DFT results

Q: What does DFT (r2SCAN) give for triclinic AgMg2WO6 in #1 (300 K)?
A: The lattice thermal conductivity (a) is 4.2 W/(m K), the lattice thermal conductivity (b) is 3.5 W/(m K) and the lattice thermal conductivity (c) is 4.3 W/(m K).

Q: What does DFT (PBEsol) give for hexagonal SrAuAs in #194 (remark: without LO-TO splitting)?
A: The highest zone-center phonon is 168 cm⁻¹.

Task: estimate the DFT (r2SCAN) result for cubic Cu2MoO4 in #227 (remark: elastically unstable).
Answer: density 6.04 g/cm³

Q: What does DFT (r2SCAN) give for triclinic Sr12Bi12O32(SO4) in #1 (nonmagnetic calculation)?
A: The density is 6.92 g/cm³ and the cohesive energy is 4.51 eV/atom.